DFT results

r2SCAN predicts that H1 Ni2 P1 Sr1 in Cmcm has an energy above the hull (EAH) of 25 meV per atom, an energy of cohesion of 4.03 eV atom⁻¹, a DOS at the Fermi level of 0.30 per eV per atom, a bare linear specific-heat coefficient γ$_{b}$ of 3.60 mJ/(mol K²) and a density of 5.93 g/cc.
PET-OMAD-S (machine-learned potential) predicts that Be2 Mg1 Se3 in Cc has a frequency of the lowest Γ-point optical mode (negative values denote imaginary frequencies) of 73.68 cm^-1, an average linear thermal expansion coefficient at room temperature of 6.802 10⁻⁶/K, a mode-averaged Grüneisen parameter at room temperature of 0.726, a C$_{p}$ at room temperature of 127.02 J/(mol K) and a 298.15 K entropy of 154.02 J/(mol K).
PBEsol+DMFT predicts that TaVSn in Imma has a γ of 7.020 mJ/(mol K²).
PBEsol+DMFT predicts that Nb3 Pt2 in P6$_{3}$/mmc has a γ of 15.040 mJ/(mol K²).
r2SCAN gives Zr4Ni3Ir in Pmm2 an energy above the hull (EAH) of 9 meV per atom, an energy of cohesion of 6.06 eV atom⁻¹, a DOS at the Fermi level of 0.67 per eV per atom, a bare linear specific-heat coefficient γ$_{b}$ of 12.64 mJ/(mol K²), a density of 8.90 g/cc and an energy of formation including the spin-orbit interaction of -0.583 eV atom⁻¹.
r2SCAN gives Ca1 In1 Sr1 Zn1 in F$\bar{4}$3m an energy above the hull (EAH) of 57 meV per atom, an energy of cohesion of 2.31 eV atom⁻¹, a DOS at the Fermi level of 0.58 per eV per atom, a bare linear specific-heat coefficient γ$_{b}$ of 5.48 mJ/(mol K²) and a density of 4.39 g/cc.
r2SCAN predicts that Hf3ZrNb8 in R3m has an energy above the hull (EAH) of 59 meV per atom, an energy of cohesion of 6.30 eV atom⁻¹, a DOS at the Fermi level of 1.89 per eV per atom, a bare linear specific-heat coefficient γ$_{b}$ of 53.4 mJ/(mol K²), a density of 9.53 g/cc and an energy of formation including the spin-orbit interaction of 0.054 eV atom⁻¹.
r2SCAN predicts that CaCu5-type NdPt$_{5}$ has an isochoric heat capacity C$_{V}$ at T = 50 K of 73.8 J/(mol K), an isochoric heat capacity C$_{V}$ at T = 100 K of 118.2 J/(mol K), an isochoric heat capacity C$_{V}$ at T = 200 K of 140.4 J/(mol K), an isochoric heat capacity C$_{V}$ at T = 298 K of 145.2 J/(mol K), an isochoric heat capacity C$_{V}$ at T = 600 K of 148.8 J/(mol K) and an isochoric heat capacity C$_{V}$ at T = 1000 K of 149.4 J/(mol K).
PBEsol predicts that Sr2CaS3 in P-3m1 has a 298.15 K entropy of 192.48 J/(mol K).
r2SCAN gives Ga4 La3 Zn2 in C2/m an energy above the hull (EAH) of 29 meV per atom, an energy of cohesion of 3.56 eV atom⁻¹, a DOS at the Fermi level of 0.60 per eV per atom, a bare linear specific-heat coefficient γ$_{b}$ of 12.69 mJ/(mol K²) and a density of 6.40 g/cc.
r2SCAN predicts that PdCuAsO in P4/nmm has an isochoric heat capacity C$_{V}$ at T = 50 K of 26.0 J/(mol K), an isochoric heat capacity C$_{V}$ at T = 100 K of 55.6 J/(mol K), an isochoric heat capacity C$_{V}$ at T = 200 K of 81.2 J/(mol K), an isochoric heat capacity C$_{V}$ at T = 298 K of 90.0 J/(mol K), an isochoric heat capacity C$_{V}$ at T = 600 K of 97.2 J/(mol K) and an isochoric heat capacity C$_{V}$ at T = 1000 K of 98.8 J/(mol K).
PBEsol+DMFT predicts that Cr1 Mo2 N4 W1 in P$\bar{6}$m2 has a γ of 13.152 mJ/(mol K²).
r2SCAN gives BaZn3F9 in P6/mmm an energy above the hull (EAH) of 100 meV per atom, an energy of cohesion of 3.79 eV atom⁻¹, a DOS at the Fermi level of 0.34 per eV per atom, a bare linear specific-heat coefficient γ$_{b}$ of 10.4 mJ/(mol K²) and a density of 4.68 g/cc.
r2SCAN gives ScMnCoC2 in I-4m2 an energy above the hull (EAH) of 267 meV per atom, an energy of cohesion of 5.53 eV atom⁻¹, a DOS at the Fermi level of 0.47 per eV per atom, a bare linear specific-heat coefficient γ$_{b}$ of 5.60 mJ/(mol K²) and a density of 5.90 g/cc.
r2SCAN predicts that Zr5Rh6Zn in Immm has an energy above the hull (EAH) of 76 meV per atom, an energy of cohesion of 6.00 eV atom⁻¹, a DOS at the Fermi level of 0.71 per eV per atom, a bare linear specific-heat coefficient γ$_{b}$ of 20.0 mJ/(mol K²) and a density of 9.28 g/cc.
PET-MAD, harmonic, at constant volume, on a structure that the potential relaxed and DFT didn't gives Hf2GeO6 in C2/c a harmonic heat capacity at 298 K by a learned potential of 162.9 J/(mol K).